r2SCANh run on NiB [Cmcm] finished: cell volume V = 62.48 Å³, number of formula units Z = 4, volume per atom = 7.810 Å³
PBE+U run on Cd4FeGaO7 [P63/mmc] finished: cell volume V = 373.9 Å³, number of formula units Z = 2
r2SCAN meta-GGA run on Tl2S [P-3m1] finished: cell volume V = 95.57 Å³, number of atoms in the cell = 3
r2SCAN meta-GGA run on CrMo5V4 [No. 123] finished: cell volume V (10 atoms) = 141.4 Å³, volume per atom = 14.14 Å³
r2SCAN meta-GGA run on FeOsSi4 [No. 64] finished: cell volume V (Z = 8) = 633.1 Å³, volume per atom = 13.19 Å³
r2SCAN+D3(BJ) run on ordered Si0.25Ge0.75TeI [No. 1] finished: cell volume V = 437.9 Å³, number of atoms in the cell = 12
r2SCAN meta-GGA run on Mn7InN2 [P4/mmm] finished: cell volume V = 130.3 Å³, number of atoms in the cell = 10
DFT (PBEsol) run on CN2NbTa2 [No. 6] finished: cell volume V (Z = 1) = 68.82 Å³, volume per atom = 11.47 Å³
B3LYP run on Ge3P4 [No. 215] finished: cell volume V (7 atoms) = 150.7 Å³
r2SCAN meta-GGA run on O8SbScV2 [No. 3] finished: cell volume V = 230.5 Å³, number of atoms in the cell = 12
r2SCAN meta-GGA run on Ti4Sn2C3 [R-3m] finished: cell volume V (hexagonal axes) = 376.1 Å³, number of formula units Z = 3
r2SCAN meta-GGA run on Ge7Ru3 [No. 229] finished: cell volume V (Z = 4) = 654.0 Å³
DFT (PBEsol) run on Mg2PbSe2Te [No. 36] finished: cell volume V (24 atoms) = 743.5 Å³
r2SCAN meta-GGA run on SiW2 [No. 140] finished: cell volume V (Z = 4) = 172.9 Å³
DFT-LDA run on CuSnSr [No. 194] finished: cell volume V = 150.4 Å³, number of formula units Z = 2
HSE06 hybrid DFT run on rock salt OSr finished: cell volume V = 137.6 Å³, number of formula units Z = 4